First-principles data

## CSi2 [Cm]
DFT-PBEsol results
volume of the conventional unit cell (Z = 8): 319.8 Å³

## Ti3Nb3Au2 [#155]
PET-MAD-S 1.6 (machine-learned potential) results
volume of the conventional unit cell (hexagonal axes): 410.5 Å³
number of formula units Z: 3

## BaZnO2 [#129]
rigid-ion Morse (force field) results
volume of the conventional unit cell (8 atoms): 118.5 Å³
volume per atom: 14.81 Å³

## MgHfZn6 [#123]
MS-B86bl results
volume of the conventional unit cell (Z = 1): 128.5 Å³

## dhcp Mg [#194]
revTPSS results
volume of the conventional unit cell (4 atoms): 90.82 Å³
volume per atom: 22.70 Å³

## Cu2Ga2S3Te [P3m1]
r2SCAN+D3(BJ) results
volume of the conventional unit cell (8 atoms): 165.7 Å³
volume per atom: 20.72 Å³

## WAgGa2 [#123]
PET-OMAD-S (machine-learned potential) results
volume of the conventional unit cell: 61.53 Å³
number of formula units Z: 1

## SeAsPO6F2 [#143]
SevenNet-l3i5+D3(BJ) (machine-learned potential) results
volume of the conventional unit cell: 153.6 Å³
number of atoms in the cell: 11

## Tm2Ir3Cu [#166]
DFT-PBEsol results
volume of the conventional unit cell (hexagonal axes, 18 atoms): 299.0 Å³

## Ru2ZrAl [Fm-3m]
DFT-HSE06 results
volume of the conventional unit cell: 242.1 Å³
number of atoms in the cell: 16

## LaAc3Fe4O12 [#137]
r2SCAN+U results
volume of the conventional unit cell (40 atoms): 503.2 Å³

## MoAsI [#62]
DFT (LDA) results
volume of the conventional unit cell (12 atoms): 263.6 Å³

## zircon-type ZrSiO4
SevenNet-l3i5 (machine-learned potential) results
volume of the conventional unit cell: 271.8 Å³
number of formula units Z: 4

## Ta2CrIr [#123]
SevenNet-0 (machine-learned potential) results
volume of the conventional unit cell: 62.21 Å³
number of atoms in the cell: 4
volume per atom: 15.55 Å³

## ordered Hg0.5Zn0.5S0.75Se0.25 [#8]
DFT-HSE06 results
volume of the conventional unit cell (16 atoms): 378.2 Å³

## BaCu3AuTe2 [#129]
DFT-PBEsol results
volume of the conventional unit cell (Z = 2): 301.1 Å³